Computed values

| Crystal | Symmetry | Theory | Remark | Result |
|---|---|---|---|---|
| BiMnNi<sub>2</sub>O<sub>6</sub> | R3 | PBE+U | another spin order may be lower | magnetic moment per formula unit 2.02 μB |
| Cs2AgFeF6 | Fm-3m | r2SCAN+U | - | magnetic moment 0.00 μB per formula unit |